Simulation summary

elemental phosphorus (No. 38) was studied in rev-vdW-DF2, where its cell volume V equals 250.1 Å³, its number of atoms in the cell equals 12 and its volume per atom equals 20.84 Å³.